First-principles data

compound & method & work of separation (WoS) [J/m^2] & smallest cross-interface atomic separation [Å] & interface dipole potential [eV] \\
\hline
trigonal SrSb$_{2}$O$_{6}$ (11$\bar{2}$0) deposited on tetragonal MgF$_{2}$ (101) & r2SCAN+rVV10 & 0.979 & 2.02 & -0.728 \\